crystal	space group	method	result
Au₂CaMgSn	I-4m2, tetragonal	r²SCAN	unit cell volume 229.8 Å³; number of atoms in the cell 10
Zr7Zn	P4/mmm	r²SCAN	unit cell volume 175.8 Å³; number of formula units Z 1